First-principles data

According to r2SCAN+rVV10, GaBa₂AsTe₅ in Pnma, orthorhombic has an occupation n_5p per Te atom of 4.7 and a VBM-referenced center of mass of the occupied Te 5p partial DOS of -1.55 eV.
At the r2SCAN+rVV10 level, CaN₂Br₂ in C2/m, monoclinic shows an occupation n_2p per N atom of 3.0, a VBM-referenced center of mass of the occupied N 2p partial DOS of -4.04 eV, an occupation n_4p per Br atom of 5.7 and a VBM-referenced center of mass of the occupied Br 4p partial DOS of -0.85 eV.
At the DFT (r2SCAN) level, CaPdIn5 in P4/mmm shows an occupation n_4d per Pd atom of 9.3, a palladium 4d band centre (filled states only, Fermi level at zero) of -3.61 eV, an occupation n_5s per In atom of 1.2, an indium 5s band centre (filled states only, Fermi level at zero) of -5.49 eV, an occupation n_5p per In atom of 2.1 and an indium 5p band centre (filled states only, Fermi level at zero) of -3.11 eV.
According to DFT (r2SCAN), SnAlV₄ in P4/mmm, tetragonal has an occupation n_3d per V atom of 4.0, a vanadium 3d band centre (filled states only, Fermi level at zero) of -1.25 eV, an occupation n_3p per Al atom of 2.5, an aluminum 3p band centre (filled states only, Fermi level at zero) of -2.63 eV, an occupation n_5s per Sn atom of 1.4 and a tin 5s band centre (filled states only, Fermi level at zero) of -8.23 eV.
According to r2SCAN+U, PbCd2Ni6Te3O18 in P63/m has an occupation n_3d per Ni atom of 8.2, a VBM-referenced center of mass of the occupied Ni 3d partial DOS of -2.51 eV, an occupation n_5s per Te atom of 0.7, a VBM-referenced center of mass of the occupied Te 5s partial DOS of -9.91 eV, an occupation n_5p per Te atom of 1.3 and a VBM-referenced center of mass of the occupied Te 5p partial DOS of -5.68 eV.
According to r2SCAN+rVV10, NHS₂O₄Cl₂ in P2₁/c, monoclinic has an occupation n_2p per N atom of 4.2, a VBM-referenced center of mass of the occupied N 2p partial DOS of -4.77 eV, an occupation n_1s per H atom of 0.5, a VBM-referenced center of mass of the occupied H 1s partial DOS of -8.04 eV, an occupation n_3p per S atom of 1.5 and a VBM-referenced center of mass of the occupied S 3p partial DOS of -6.42 eV.
According to r2SCAN+rVV10, CaLiRb₂Cl₅ in Cmc2₁, orthorhombic has an occupation n_4p per Rb atom of 6.0, a VBM-referenced center of mass of the occupied Rb 4p partial DOS of -8.25 eV, an occupation n_3p per Cl atom of 5.8 and a VBM-referenced center of mass of the occupied Cl 3p partial DOS of -1.06 eV.
At the DFT (r2SCAN) level, Ga₂Pt₄Ca in P4₂/mnm, tetragonal shows an occupation n_5d per Pt atom of 9.0, a platinum 5d band centre (filled states only, Fermi level at zero) of -3.37 eV, an occupation n_4s per Ga atom of 1.3, a gallium 4s band centre (filled states only, Fermi level at zero) of -7.33 eV, an occupation n_4p per Ga atom of 2.3 and a gallium 4p band centre (filled states only, Fermi level at zero) of -3.93 eV.
At the r2SCAN+rVV10 level, FeLa₃Br₃ in P2₁/m, monoclinic shows an occupation n_4p per Br atom of 5.3 and a VBM-referenced center of mass of the occupied Br 4p partial DOS of -5.00 eV.
At the DFT (r2SCAN) level, SnIn₂Pd₃La₃ in Amm2, orthorhombic shows an occupation n_5p per Sn atom of 2.8 and a tin 5p band centre (filled states only, Fermi level at zero) of -2.34 eV.
According to DFT (r2SCAN), VRu in P2/m has an occupation n_3d per V atom of 3.8, a vanadium 3d band centre (filled states only, Fermi level at zero) of -2.52 eV, an occupation n_4d per Ru atom of 7.3 and a ruthenium 4d band centre (filled states only, Fermi level at zero) of -3.19 eV.
According to DFT (r2SCAN), Pd₈W in I4/mmm, tetragonal has an occupation n_5d per W atom of 4.5, a tungsten 5d band centre (filled states only, Fermi level at zero) of -3.68 eV, an occupation n_4d per Pd atom of 9.2 and a palladium 4d band centre (filled states only, Fermi level at zero) of -2.97 eV.
According to r2SCAN+rVV10, SnPb₇Te₈ in Fm3̄m, cubic has an occupation n_5s per Te atom of 1.8, a VBM-referenced center of mass of the occupied Te 5s partial DOS of -11.13 eV, an occupation n_5p per Te atom of 4.4 and a VBM-referenced center of mass of the occupied Te 5p partial DOS of -2.48 eV.
According to DFT (r2SCAN), Ga₃InIr₄La₂ in P4̄m2, tetragonal has an occupation n_4p per Ga atom of 2.1 and a gallium 4p band centre (filled states only, Fermi level at zero) of -3.32 eV.
According to DFT (r2SCAN), Ni₆ScAs₄ in P6̄m2, hexagonal has an occupation n_3d per Sc atom of 2.0, a scandium 3d band centre (filled states only, Fermi level at zero) of -2.88 eV, an occupation n_3d per Ni atom of 8.9, a nickel 3d band centre (filled states only, Fermi level at zero) of -2.37 eV, an occupation n_4s per As atom of 1.6 and an arsenic 4s band centre (filled states only, Fermi level at zero) of -12.64 eV.
According to DFT (r2SCAN), Zn₃Ni₂Ca₂ in C2/m, monoclinic has an occupation n_3d per Ni atom of 9.1, a nickel 3d band centre (filled states only, Fermi level at zero) of -1.61 eV, an occupation n_3d per Zn atom of 10 and a zinc 3d band centre (filled states only, Fermi level at zero) of -7.31 eV.
According to r2SCAN+rVV10, C₆H₁₂N₂S₂ in P2₁/c, monoclinic has an occupation n_2p per C atom of 2.9, a VBM-referenced center of mass of the occupied C 2p partial DOS of -5.65 eV, an occupation n_1s per H atom of 0.7, a VBM-referenced center of mass of the occupied H 1s partial DOS of -6.02 eV, an occupation n_2p per N atom of 3.8 and a VBM-referenced center of mass of the occupied N 2p partial DOS of -4.64 eV.
According to r2SCAN+rVV10, Tl2InAlTe4 in C2 has an occupation n_3p per Al atom of 1.8, an occupation n_5s per Te atom of 1.7, a VBM-referenced center of mass of the occupied Te 5s partial DOS of -10.83 eV, an occupation n_5p per Te atom of 4.4 and a VBM-referenced center of mass of the occupied Te 5p partial DOS of -2.15 eV.
At the DFT (r2SCAN) level, Rh₂RuTa in P4/mmm, tetragonal shows an occupation n_5d per Ta atom of 3.7, a tantalum 5d band centre (filled states only, Fermi level at zero) of -3.08 eV, an occupation n_4d per Ru atom of 7.3, a ruthenium 4d band centre (filled states only, Fermi level at zero) of -2.56 eV, an occupation n_4d per Rh atom of 8.2 and a rhodium 4d band centre (filled states only, Fermi level at zero) of -3.03 eV.
At the DFT (r2SCAN) level, Al₃Ga₄CuLa₂ in P4̄m2, tetragonal shows an occupation n_5d per La atom of 2.2, a lanthanum 5d band centre (filled states only, Fermi level at zero) of -2.65 eV, an occupation n_4f per La atom of 0.2, a lanthanum 4f band centre (filled states only, Fermi level at zero) of -1.70 eV, an occupation n_3d per Cu atom of 9.7 and a copper 3d band centre (filled states only, Fermi level at zero) of -3.28 eV.
According to DFT (r2SCAN), KGdC₂O₆ in C2/c, monoclinic has an occupation n_3p per K atom of 6.0, a VBM-referenced center of mass of the occupied K 3p partial DOS of -11.41 eV, an occupation n_5d per Gd atom of 1.1, a VBM-referenced center of mass of the occupied Gd 5d partial DOS of -4.06 eV, an occupation n_4f per Gd atom of 7.1 and a VBM-referenced center of mass of the occupied Gd 4f partial DOS of -2.73 eV.
According to DFT (r2SCAN), Pd6Zn5As in Immm has an occupation n_4p per As atom of 3.8 and an arsenic 4p band centre (filled states only, Fermi level at zero) of -4.57 eV.
According to r2SCAN+U, VNpRbO₆ in C2, monoclinic has an occupation n_3d per V atom of 2.9, a VBM-referenced center of mass of the occupied V 3d partial DOS of -3.25 eV, an occupation n_2p per O atom of 4.6 and a VBM-referenced center of mass of the occupied O 2p partial DOS of -2.35 eV.
According to r2SCAN+U, NiAgYF₆ in P3̄1c, trigonal has an occupation n_2p per F atom of 5.6 and a VBM-referenced center of mass of the occupied F 2p partial DOS of -4.09 eV.